Calculations on AlMnNd$_3$S$_7$ (P6$_3$, #173) with r2SCAN yield a slowest magnon speed of 1.5 km/s.